At the r2SCAN level, RbScO₂ [R-3m] (T = 600 K) shows a lattice thermal conductivity of 4.0 W/(m K), an isotopically pure lattice thermal conductivity of 4.0 W/(m K), a lattice thermal conductivity in 100 nm grains of 3.3 W/(m K), a lattice thermal diffusivity of 1.5 mm²/s, an isochoric heat capacity of 2.70 MJ/(m³ K) and a heat capacity weighted anharmonic linewidth percent of frequency of 6.0.
According to r2SCAN, La₂MgCo₂ [Cmmm] has a shear modulus of 20.8 GPa, a Young's modulus of 53.9 GPa, a Poisson ratio of 0.29, a density of 5.65 g/cm³, a hydrostatic bulk modulus of 41.9 GPa and a universal anisotropy index of 0.62.
According to r2SCAN, LaPtZn₃(101) [Cmcm] (terminated by Zn over LaPtZn) has a surface energy of 1.16 J/m².
According to r2SCAN, Hf₃Cu₄Si₄ [Immm] has a states at the Fermi level of 0.26 per eV per atom.
At the r2SCAN+rVV10 level, C₇H₁₂O₁₀SZn [Cc] shows a hole mass (along c) of 14 m_e.
At the r2SCAN level, NaZnSeH [R-3m] (under biaxial strain of -0.75% in the (11-20) plane) shows a volume of 18.1 Å³ per atom.
According to r2SCAN+rVV10, antimonene monolayer contacted by Ru(11-20) (remark: the sheet didn't stay whole) has a unrelaxed work of separation of 4.491 J/m², a spacing of 1.66 Å, a work function of the contact of 4.471 eV and a change of vacuum level on adding the sheet of -0.232 eV.
At the the study of doping limits (r2SCAN, against HSE06's band edges) level, Bi₂MgO₅ [Pbca] shows a n-type doping limit below the conduction-band bottom of -0.43 eV and a p-type doping limit above the valence-band top of 0.64 eV.